DFT results

| Formula | Space group | Theory | E$_f$ [eV/atom] |
|---|---|---|---|
| C$_{14}$H$_{12}$Br$_2$CdN$_4$S$_2$ | P$\bar{1}$ | r2SCAN+rVV10 | -0.07 |
| BaHgS$_2$ | Pmc2$_1$ | rev-vdW-DF2 | -1.26 |
| RbYBeTe$_3$ | Cmcm | r2SCAN+rVV10 | -1.22 |
| Zn$_4$O(AsO$_4$)$_2$ | P2$_1$/c | r²SCAN | -1.54 |
| Na$_2$CdCl$_4$ | Cmmm | PBEsol+D3(BJ) | -1.63 |
| Ti$_3$Br$_7$Cl | Cm | r2SCAN+U+rVV10 | -1.49 |
| Zr2PtZn | P4/mmm | r²SCAN | -0.65 |
| Sn$_2$S$_2$TeSe | Pmc2$_1$ | rev-vdW-DF2 | -0.33 |